mBEEF run on ordered PbSn0.5Ge0.5P2 in I-4, constrained to the Cd2SnGeP4 lattice finished: N(E) within ~0.2 eV of EF = 0.223 states/eV per atom
PBEsol run on La4NiGa3 in Pmm2 finished: N(E) within ~0.2 eV of EF = 0.990 states/eV per atom
r2SCAN+rVV10 run on Nb2S3Te, sheet, -0.8% uniaxial strain along a shortest lattice vector finished: N(E) within ~0.2 eV of EF = 0.772 states/eV per atom
rVV10 run on TiSbSe4 in C2/m, sheet, 2 layers finished: N(E) within ~0.2 eV of EF = 0.472 states/eV per atom
MS-PBEl run on GaPtMo in Cmmm finished: N(E) within ~0.2 eV of EF = 0.545 states/eV per atom
optB88-vdW run on Sc4AsP2Te in Cmmm finished: N(E) within ~0.2 eV of EF = 0.258 states/eV per atom
LDA+SOC run on AlCdRhIr in F-43m finished: N(E) within ~0.2 eV of EF = 0.317 states/eV per atom, average Fermi velocity = 7.129 10⁵ m/s, polycrystalline shear modulus in the Voigt-Reuss-Hill approximation = 76.92 GPa, Young's modulus (Voigt–Reuss–Hill average) = 206.5 GPa, C11 = 296.1 GPa, C12 = 179.2 GPa
HSE06 run on BaCa in P4/nmm, (100) surface, 9.3 Å film finished: N(E) within ~0.2 eV of EF = 1.054 states/eV per atom
r2SCAN run on NiPtRu2 in Cmmm, (100) plane strained biaxially by +1.6% finished: N(E) within ~0.2 eV of EF = 1.438 states/eV per atom, average Fermi velocity = 3.656 10⁵ m/s, polarization-averaged intraband plasma energy = 7.548 eV, ρ0λ averaged over transport directions = 4.259 10⁻¹⁶ Ω m², energy relative to the unstrained structure = 9.082 meV/atom, mean in-plane stress σ∥ (positive = tensile) = 6.711 GPa
optPBE-vdW run on Ta3TiC2P2 in P3m1 finished: N(E) within ~0.2 eV of EF = 0.275 states/eV per atom
MS-PBEl run on Hf2Nb2C3N in Pmmm finished: N(E) within ~0.2 eV of EF = 0.232 states/eV per atom
HSE06 run on MnSeTe, 2D sheet, 2L, parallel, top-layer Se over bottom-layer Mn finished: N(E) within ~0.2 eV of EF = 0.313 states/eV per atom, spin polarisation in the vicinity of the Fermi level = 74.54 %, maximum atom-resolved spin moment = 3.890 μ_B
AM05 run on CuCdCa in P4/nmm finished: N(E) within ~0.2 eV of EF = 0.516 states/eV per atom
AM05 run on Pb7Bi2 in P-31m finished: N(E) within ~0.2 eV of EF = 0.614 states/eV per atom
HSE06 run on Al4Hf2Zr in I4/mmm, constrained to the ZrTa2Al4 lattice finished: N(E) within ~0.2 eV of EF = 0.413 states/eV per atom
PBEsol run on PtFe2 in P-3m1, under 20 GPa pressure finished: N(E) within ~0.2 eV of EF = 1.171 states/eV per atom, spin polarisation in the vicinity of the Fermi level = -69.72 %, maximum atom-resolved spin moment = 2.738 μ_B